Simulation summary

| compound | symmetry | method | remark | result |
|---|---|---|---|---|
| Bi2Sb4Te5Se | P3m1 | PBE+D3(BJ) | - | conventional cell volume 374.3 Å³; number of formula units Z 1 |
| Nb10PtAu | P-1 | SevenNet-0 (machine-learned potential) | - | cell volume V (Z = 1) 217.0 Å³ |
| Ag2TaNbO6 | R-3 | MS2 | - | unit cell volume (hexagonal axes) 365.9 Å³; number of formula units Z 3; volume per atom 12.20 Å³ |
| LaPtAu | P-62m | r²SCAN | - | cell volume 203.8 Å³; number of formula units Z 3 |
| ScAlN2 | R-3m | PET-OMAD-S (machine-learned potential) | - | volume of the conventional unit cell (hexagonal axes) 116.8 Å³; number of atoms in the cell 12 |
| Ga2Mo3O12 | Ia-3d | r2SCAN+U | - | unit-cell volume 2003 Å³; number of formula units Z 8 |
| B19 MoRh | - | LDA | - | conventional cell volume (Z = 2) 55.96 Å³ |
| CsKNaSb | P-3m1 | PBEsol | - | unit cell volume (Z = 2) 321.7 Å³; volume per atom 40.21 Å³ |
| AgAlSe2O8 | C2/m | SevenNet-0 (machine-learned potential) | - | cell volume V 341.9 Å³; number of atoms in the cell 24; volume per atom 14.25 Å³ |
| AgCuF6 | P312 | LDA+U | doubtful: a missing or small moment may come from starting with too little spin, or none | unit cell volume 90.64 Å³; number of atoms in the cell 8; volume per atom 11.33 Å³ |
| Si5C | I-4m2 | OFR2 | - | cell volume V 197.1 Å³; number of atoms in the cell 12 |
| Li2MgHgN2 | R3m | PBEsol | - | cell volume V (hexagonal axes) 209.8 Å³; number of formula units Z 3 |
| PbFe3(PO4)(SO4)(OH)6 | R3m | r2SCAN+U | - | volume of the unit cell (hexagonal axes) 777.7 Å³; number of atoms in the cell 78 |
| Ge2Si | Imm2 | r²SCAN | - | volume of the conventional unit cell 261.5 Å³; number of formula units Z 4 |
| Al5P3As2 | Cm | r²SCAN | - | unit cell volume 428.9 Å³; number of atoms in the cell 20 |
| MoRh2Cu | P4/mmm | r²SCAN | - | conventional cell volume (4 atoms) 54.52 Å³ |
| Co3NiB4 | Pm | PET-OMat-S (machine-learned potential) | - | cell volume V 62.53 Å³; number of atoms in the cell 8; volume per atom 7.816 Å³ |
| HgFeV3O10 | C2/m | PBE+U | - | unit-cell volume (Z = 4) 843.6 Å³ |
| TaV2Sn | Ama2 | r²SCAN | - | unit-cell volume 265.3 Å³; number of atoms in the cell 16 |
| Mn3Si | Pm-3n | MS-B86bl | doubtful | conventional cell volume (8 atoms) 85.66 Å³ |
| BiSbS3 | R3m | MACE-MPA-0+D3(BJ) (machine-learned potential) | - | unit-cell volume (hexagonal axes) 371.6 Å³; number of formula units Z 3 |
| Mn3Co3SiP2 | P-6 | PBE | - | volume of the unit cell 103.7 Å³; number of formula units Z 1 |
| IrCu | R-3m | PBEsol | - | volume of the unit cell (hexagonal axes) 77.62 Å³; number of formula units Z 3 |
| GaOCl | Pca21 | r2SCAN+rVV10 | - | cell volume 234.1 Å³; number of atoms in the cell 12 |